Simulation summary

Formula & Space group & Theory & Remark & Result \\
\hline
GaInAsSb & P3m1, no. 156 & SevenNet-l3i5 (machine-learned potential) & - & unit cell volume 118.7 Å³; number of formula units Z 1 \\
TiAuGa & F-43m, no. 216 & r2SCAN & - & unit cell volume 221.4 Å³; number of atoms in the cell 12 \\
Cd7ZnSeTe7 & R3m & MACE-MPA-0 (machine-learned potential) & - & unit cell volume (hexagonal axes) 1682 Å³; number of atoms in the cell 48 \\
LaAgMo2O8 & I-4, no. 82 & r2SCAN & - & unit cell volume 334.3 Å³; number of atoms in the cell 24; volume per atom 13.93 Å³ \\
Sc2Zn5Pb & Amm2, no. 38 & MACE-MPA-0 (machine-learned potential) & doubtful: it relaxed to a cell whose proportions differ from the given one's by over 8% & unit cell volume 295.7 Å³; number of formula units Z 2 \\
BaSrRu2O6 & P4/mmm, no. 123 & PBE & - & unit cell volume 128.3 Å³; number of formula units Z 1; volume per atom 12.83 Å³ \\
WIrCo2 & Amm2, no. 38 & PBEsol & - & unit cell volume (16 atoms) 198.2 Å³ \\
HfGeSe & P4/nmm, no. 129 & r2SCAN & - & unit cell volume (6 atoms) 112.9 Å³ \\
CaNi2As2 & P4/nmm, no. 129 & r2SCAN & - & unit cell volume 162.3 Å³; number of atoms in the cell 10; volume per atom 16.23 Å³ \\
Mn2IrRu2PtAl2 & P-4m2 & HSEsol & - & unit cell volume (8 atoms) 107.5 Å³ \\
Tl3NiCl5 & I4/mcm & PBE & - & unit cell volume 1079 Å³; number of atoms in the cell 36 \\
Ca2TiO4 & I4/mmm, no. 139 & r2SCAN+rVV10 & - & unit cell volume 171.6 Å³; number of atoms in the cell 14 \\
GaAl3P3As & Pm, no. 6 & PBEsol & - & unit cell volume 167.7 Å³; number of atoms in the cell 8 \\
W2IrNi & Pmmm & r2SCAN & - & unit cell volume (4 atoms) 56.33 Å³ \\
Ta2MoSeS5 & Cm, no. 8 & r2SCAN+rVV10 & - & unit cell volume (18 atoms) 350.1 Å³ \\
HfIrIn5 & P4/mmm & vdW-DF-C09 & - & unit cell volume (Z = 1) 151.2 Å³ \\